Cu₃AsSe₄ in No. 215 / GGA-PBEsol / conventional cell volume 169.3 Å³ / number of formula units Z 1